Calculated properties

formula	symmetry	case	functional	phonon thermal conductivity along c at room temperature from Boltzmann transport calculations with the HSE06 hybrid functional [W/mK]
BaCu2SnS4	P3_121, no. 152	temperature: 300	HSE	1.47
Y2O2Te	C2/c	temperature: 300	HSE	6.11